{"compound": "Bi3SbSe2Te4", "space_group": "R3m", "method": "r²SCAN+D3(BJ)", "hole mass (harmonic mean over directions) [m_e]": 0.284}
{"compound": "PbUO4", "space_group": "Pbcm", "system": "CB electrons", "method": "r²SCAN + spin-orbit coupling", "remark": "The undoped crystal's own electrons and holes change the coefficient by 10 μV/K or more up to 10¹⁸ per cm³ at 900 K, and the second set's often at heavier doping and lower temperature too. Those values hang on the gap, and on giving electrons and holes the same relaxation time. r2SCAN usually makes a gap too narrow. HSE06 gives these bands a gap of 2.77 eV; The electrons are so heavy that they may hop rather than move in bands, which the calculation assumes", "highest power factor over relaxation time (300 K) [×10¹⁰ W/(m K² s)]": 4.8, "highest power factor over relaxation time (600 K) [×10¹⁰ W/(m K² s)]": 4.3, "highest power factor over relaxation time (900 K) [×10¹⁰ W/(m K² s)]": 3.6}